[r²SCAN] Ba3MgIr2O9 [P63/mmc] (remark: may be too low, without LO-TO splitting): ω_max = 745 cm-1
[r²SCAN] Ta₂FePt₆ [#12]: average Bader charge of Ta = 1.71 e, average Bader charge of Fe = 0.47 e, average Bader charge of Pt = -0.65 e
[r2SCAN+rVV10] Ba₂CaP₂ [#14]: shear modulus G = 15 GPa, Young modulus = 39 GPa
[r²SCAN] YAu₂Ga₂ [#139]: volume = 19.6 Å3/atom